Calculated properties

r2SCAN+rVV10 predicts that orthorhombic PtSi (101) deposited on cubic SiGe (110) (remark: this method failed a lab check: work of separation) has a work of separation of 2.42 J/m^2.